Calculated properties

| crystal | space group | method | result |
|---|---|---|---|
| RuCrCoGa | F-43m, #216 | MACE-MPA-0 (machine-learned potential) | conventional cell volume (16 atoms) 203.8 Å³ |
| NiS (nickel sulphide) | Cmc21, #36 | DFT (LDA) | conventional cell volume (8 atoms) 119.9 Å³; volume per atom 14.98 Å³ |
| Pd2S2IBr3 | Pm, #6 | rVV10 | conventional cell volume (8 atoms) 197.8 Å³ |
| TaMnPt2 | Fmmm | DFT (r2SCAN) | conventional cell volume (Z = 4) 243.5 Å³ |